formula & space group & case & theory & remark & result \\
\hline
Cs$_3$KPd$_2$H$_4$ & Amm2, orthorhombic & - & GGA-PBEsol & - & effective mass of electrons 0.37 m0 \\
3R-NbS2 & R3m & at 4 GPa & GFN1-xTB (tight binding) & - & V/N 15.1 A^3/atom \\
AgIn$_3$P$_2$Se$_2$ & P$\bar{4}$m2, tetragonal & silver vacancy & DD-RSH-CAM & - & (+/0) thermodynamic transition level above the valence band edge 0.02 eV; (+/0) thermodynamic transition level below the conduction band edge 1.14 eV; (0/-) thermodynamic transition level above the valence band edge 0.07 eV; (0/-) thermodynamic transition level below the conduction band edge 1.09 eV \\
Ni$_6$In$_5$Sn & R32, rhombohedral & - & r²SCAN+rVV10 & - & E$_f$ -0.08 eV per atom \\
CoInTeO$_6$ & P312, trigonal & - & r²SCAN & signs depend on the cell's orientation & d22 coefficient for second-harmonic generation -6.32 pm/V \\
LiPN$_2$ & P4$_3$2$_1$2, tetragonal & - & r²SCAN & - & splitting of the top two valence bands 0.99 eV \\
K3EuSi3O8(OH)2 & Pnma & - & r²SCAN & - & electron occupation of the 3p subshell per potassium atom 6.0; potassium 3p band centre (filled states only, valence band top at zero) -12.12 eV; electron occupation of the 5d subshell per europium atom 1.2; europium 5d band centre (filled states only, valence band top at zero) -2.91 eV; electron occupation of the 4f subshell per europium atom 6.2; europium 4f band centre (filled states only, valence band top at zero) -0.72 eV \\
Ga$_2$C & P6$_3$/mmc, hexagonal & - & r²SCAN & - & V/N 13.7 A^3/atom \\
Ta$_{12}$MoO$_{33}$ & C2, monoclinic & - & r²SCAN & - & effective electron mass in the b direction 0.47 m0; electron effective mass at 6° from the normal to the ab plane 1.2 m0; electron effective mass at 6° from the a axis 2.5 m0 \\
La$_6$Mg$_{23}$As & Fm$\bar{3}$m, cubic & - & r²SCAN & - & rigidity modulus 22.7 GPa; E-modulus 57.3 GPa; Poisson's ratio 0.26; mass per unit volume 3.10 g cm⁻³; B 40.6 GPa; universal anisotropy 0.91 \\
Ti$_2$CrCoRh$_2$Al$_2$ & P$\bar{4}$m2, tetragonal & - & r²SCAN & - & rigidity modulus 103 GPa; E-modulus 258 GPa; Poisson's ratio 0.25; mass per unit volume 7.05 g cm⁻³; B 172 GPa; universal anisotropy 0.36 \\
YZn$_{12}$ & I4/mmm, tetragonal & - & r²SCAN & - & B$_0$ 95 GPa \\
Sr$_4$PdAg$_3$ & Pmm2, orthorhombic & - & r²SCAN & - & B$_0$ 33 GPa \\
Ca$_2$CoVO$_6$ & P2$_1$/m, monoclinic & - & r²SCAN+U & - & mean Bader charge on calcium atoms 1.61 e; mean Bader charge on cobalt atoms 1.74 e; mean Bader charge on vanadium atoms 2.38 e; mean Bader charge on oxygen atoms -1.22 e \\
BaLaAlO4 & P212121 & (010) surface, ending in half a plane of La2O2 over BaO, pattern: 1 of 2 that end so, from the bulk band edges & HSE & - & surface ionization potential (IP) 4.97 eV \\
YAlO3 & Pnma & (121) surface & r²SCAN & - & surface ionization potential (IP) 6.65 eV \\
Zr$_4$CoBi & P2$_1$/m, monoclinic & - & r²SCAN & - & mean ε2 over 800–2500 nm (interband only, no Drude term) 33 \\
CuTi$_4$InSe$_8$ & I$\bar{4}$m2, tetragonal & neutral indium-on-titanium antisite defect, supercell size: 28 atoms & PBEsol+DMFT & - & largest persistent d-electron local moment in the paramagnet 0.568 μ_B; max. d-shell μ$_{inst}$ 1.591 μ_B \\
K$_2$SrHfTe$_4$ & P2/m, monoclinic & - & r²SCAN+rVV10 & - & convex hull distance ΔE$_{hull}$ 33 meV/atom; cohesive energy of the solid 3.92 eV per atom; mass per unit volume 5.03 g cm⁻³; DFT+SOC formation energy -1.352 eV per atom \\
Hf$_2$ZrCo & Pnma, orthorhombic & - & r²SCAN & - & ε$_2$ at 3 eV excluding the intraband (Drude) term 15; ε$_2$ at 5 eV excluding the intraband (Drude) term 8.0 \\
BaCu$_2$O$_3$ & Cmmm, orthorhombic & - & GW (G₀W₀@r²SCAN) & - & quasiparticle renormalization factor Z at the VBM 0.67; Z$_{CBM}$ 0.65 \\
ZnSc$_2$SeTe$_3$ & P1, triclinic & - & GGA-PBEsol & without LO-TO splitting & top zone-centre optical mode 271 cm-1 \\
BaAl$_4$Sb$_2$O$_{12}$ & I4/m, tetragonal & - & r²SCAN shifted to the HSE06 gap & - & static refractive index n(0) 1.79; electronic contribution to the dielectric constant 3.19; RI at 589 nm 1.81; long-wavelength birefringence 0.029; birefringence at a wavelength of 589 nm 0.029; V$_d$ 58 \\
Mg$_2$Ag$_5$In$_3$ & C2/m, monoclinic & - & r²SCAN & - & average volume of magnesium atoms by Bader partitioning 7.5 Å^3; average volume of silver atoms by Bader partitioning 22.8 Å^3; average volume of indium atoms by Bader partitioning 24.8 Å^3 \\
monoclinic Ni$_3$Sn$_4$ (001) on top of orthorhombic MoO$_3$ (100) & - & - & r²SCAN+rVV10 & this method failed a lab check: work of separation & ideal work of separation 0.90 J/m^2 \\
Pt$_2$Te & P6$_3$/mmc, hexagonal & - & r²SCAN & without LO-TO splitting & top zone-centre optical mode 164 cm-1 \\
CaAl$_{12}$Si$_4$O$_{27}$ & P$\bar{3}$, trigonal & - & HSE & - & electronic contribution to the dielectric constant 3.03; refractive index 1.74; linear birefringence 0.000; reflectivity below the band gap 0.073; high-frequency polarizability α$_∞$ 37.6 Å³ per formula unit \\
LiHf2Al9 & P4/mmm & - & r²SCAN & - & unscreened plasma frequency 5.36 eV; square root of the mean-square Fermi velocity 6.88 ×10⁵ m/s; electrical resistivity times electron MFP 12.9 ×10⁻¹⁶ Ω m²; plasma frequency along the direction where it is lowest 5.04 eV; maximum plasma energy ħω_p 5.51 eV; ρλ along the most favorable axis 12.2 ×10⁻¹⁶ Ω m² \\
Mn$_3$WO$_6$ & R$\bar{3}$, rhombohedral & - & HSE & - & calculated band gap 2.68 eV \\
orthorhombic AlInN$_2$ (100) [wurtzite (11-20)] on top of tetragonal CuGaS$_2$ (101) & - & - & r²SCAN+rVV10 & - & ideal work of separation 1.18 J/m^2; minimum interfacial distance 1.95 angstrom; interface dipole barrier -0.42 eV \\
Rb$_2$MoI$_2$Cl$_4$ & I4/mmm, tetragonal & - & r²SCAN+U+rVV10 & - & energy separation to the next valence band of the same spin 0.00 eV \\
Tl2MnUCl8 & P2/m & - & r²SCAN+U+rVV10 & - & μ$_{0M}$ 0.23 T \\